DFT results

* SrCaNi2Zn (Imm2): PET-OMat-S (machine-learned potential) formation energy -0.17 eV/atom
* Cr5Te8 (P-3m1, trigonal): r2SCAN+rVV10 volume 25.3 Å³/atom
* AlZr3N (Cmcm, orthorhombic), 300 K: DFT (r2SCAN) median free path (heat carriers) 71 nm, median speed (heat carriers) 3.4 km/s, median lifetime (heat carriers) 20 ps
* PtBaGe3 (I4mm, tetragonal): DFT (r2SCAN) states at the Fermi level 0.31 per eV per atom
* RhCuO2 (P6_3/mmc, hexagonal), free holes: r2SCAN with spin–orbit coupling (remark: The undoped crystal's own electrons and holes change the coefficient by 10 μV/K or more up to 10¹⁹ per cm³ at 900 K, and the second set's often at heavier doping and lower temperature too. Those values, of which some even have their sign reversed, hang on the gap, and on giving electrons and holes the same relaxation time. r2SCAN usually makes a gap too narrow. HSE06 gives these bands a gap of 2.25 eV) Seebeck coefficient at 900 K (doping 1e+18 per cm³) -233 μV/K, Seebeck coefficient at 900 K (doping 1e+19 per cm³) 527 μV/K, Seebeck coefficient at 900 K (doping 1e+20 per cm³) 434 μV/K, Seebeck coefficient at 900 K (doping 1e+21 per cm³) 241 μV/K
* CsRbCu2ZrSe4 (P2): r2SCAN+rVV10 energy above hull 21 meV/atom, cohesive energy 4.11 eV/atom, density 5.10 g/cm³
* Bi3ScS6 (R-3), (14-50) surface, ending in 3 S over Bi2S, from the bulk band edges: r2SCAN+rVV10 surface ionization energy 5.71 eV
* PbAlBaH (P3m1, trigonal): r2SCAN+rVV10 mean Bader charge (Ba) 1.30 e, mean Bader charge (Al) 1.36 e, mean Bader charge (Pb) -1.82 e, mean Bader charge (H) -0.84 e